DFT results

| crystal | space group | system | functional | remark | result | expt. |
|---|---|---|---|---|---|---|
| CaYAg2Sn2 | P-3m1, trigonal | - | GGA-PBEsol | - | atomic volume 23.6 Å3/atom | - |
| C15H14N2OSe | P-1, triclinic | - | HSE | - | computed band-gap energy 2.57 eV | - |
| MgFeRh14 | P4/mmm, tetragonal | - | r²SCAN | - | shear modulus G 134 GPa; E-modulus 340 GPa; Poisson ratio (ν) 0.27; density 11.5 g/cc; bulk modulus 248 GPa; universal anisotropy 0.37 | - |
| Ir6GaAl5 | Cmmm, orthorhombic | - | r²SCAN | - | Ir 5d PDOS at EF (states/eV/Ir atom) 0.30; Ga 4s PDOS at EF (states/eV/Ga atom) 0.003; Ga 4p PDOS at EF (states/eV/Ga atom) 0.069; Al 3p PDOS at EF (states/eV/Al atom) 0.064 | - |
| Cu12Zn3Ga | P4/mmm, tetragonal | - | r²SCAN | - | unscreened free-carrier plasma energy ħω_p 8.14 eV; minimum unscreened plasma energy over polarizations 7.86 eV; lowest plasmon energy ħω_pl 10.82 eV; plasmonic quality factor −ε1/ε2 at 633 nm 3.2; total solar absorptance of an opaque surface 18 %; T_lum (film thickness 10 nm) 46 % | - |
| Sr2Pt2Si | C2/c, monoclinic | - | r²SCAN | metallic, and in good metals electrons carry most of the heat | bulk modulus divided by modulus of rigidity 2.13; longitudinal sound velocity vL 3.72 km s⁻¹; S-wave velocity VS 2.00 km s⁻¹; mean sound speed 2.23 km s⁻¹; Debye temperature TD 234 K; minimal lattice thermal conductivity (k_min) 0.53 W m⁻¹ K⁻¹ | - |
| Mg2Zn3SeS4 | Cm | temperature: 300 | r2SCAN+rVV10 | - | phonon thermal conductivity κph in the direction where it is highest, from the Boltzmann equation with r2SCAN at 300 K 12.45 W m⁻¹ K⁻¹; isotopically pure average lattice thermal conductivity at 300 K (r2SCAN, BTE) 10.74 W m⁻¹ K⁻¹; relative weight of four-phonon processes in the scattering of heat-conducting phonons at 300 K (r2SCAN Boltzmann transport) 8.6 %; mean free path above which phonons carry half of the heat at 300 K (Boltzmann transport, r²SCAN) 162.0 nm; κL along a at 300 K (BTE, r2SCAN) 10.13 W m⁻¹ K⁻¹; BTE-calculated b-direction phonon thermal conductivity κph at 300 K in r2SCAN 12.45 W m⁻¹ K⁻¹ | - |
| FeAl6 | Cmcm | (110) surface, no spin | r²SCAN | - | surface energy γ 1.32 J m⁻² | - |
| Ba4Ta2O9 | P6_3/m, hexagonal | - | r²SCAN | without LO-TO splitting | highest Γ-point phonon frequency 804 1/cm | - |
| IrBe2 | Cmcm, orthorhombic | - | r²SCAN | - | Ir 5d PDOS at EF (states/eV/Ir atom) 0.23 | - |
| indium zinc oxide glass (Zn/(In+Zn) = 0.35) | - | - | r2SCAN+rVV10 | a learned potential made the glass | density 6.55 g/cc | - |
| CrB-type TaB | - | +1.5% uniaxial strain along [001] | optB88-vdW | without LO-TO splitting | highest Γ-point phonon frequency 559 1/cm | - |
| hafnon (HfSiO4) | - | V_{O}–V_{Hf} pair | r²SCAN | - | (-2/0) CTL above the VBM 0.79 eV; (-3/-2) CTL above the VBM 3.76 eV | - |
| Ba3GeS5 | Pnma | - | HSE | - | computed band-gap energy 3.17 eV | band gap = 3.0 eV (orthorhombic, single crystal) |
| YSe2 | P2_1/c, monoclinic | p-type transport | HSE06 + spin-orbit coupling | - | Seebeck coefficient at 900 K and a carrier concentration of 1e+18 cm⁻³ 289 uV/K; Seebeck coefficient at 900 K and a carrier concentration of 1e+19 cm⁻³ 409 uV/K; Seebeck coefficient at 900 K and a carrier concentration of 1e+20 cm⁻³ 243 uV/K; Seebeck coefficient at 900 K and a carrier concentration of 1e+21 cm⁻³ 60 uV/K | - |
| HfCuGeAs | P4/nmm | - | r²SCAN | - | dNN(Cu–As) 2.51 Å; distance between nearest germanium atoms 2.61 Å; dNN(Hf–As) 2.77 Å | - |